First-principles data

Within DFT (r2SCAN), YIr3B4 [P63/m] is found to have an optical reflectivity R at 450 nm of 50 %, an optical reflectivity R at 550 nm of 48 %, an optical reflectivity R at 633 nm of 49 % and an optical reflectivity R at 650 nm of 48 %.